r2SCAN meta-GGA run on Y5S7 in C2/m finished: plasma frequency = 2.1 eV, Fermi-surface rms of the electron group velocity = 0.59 ×10⁶ m/s, DOS at EF summed over both spin channels = 0.12 per eV per atom, EPC constant λ = 0.25, electron-phonon coupling parameter for transport = 0.32, phonon energy at which the cumulative transport electron-phonon coupling reaches half its total = 19 meV
r2SCAN meta-GGA run on SrLaMgTaO6 in F-43m finished: ΔE_hull = 56 meV atom⁻¹, cohesive energy of the solid = 6.59 eV atom⁻¹, D_calc = 6.96 g/cm³, ΔHf (incl. SOC) = -3.347 eV atom⁻¹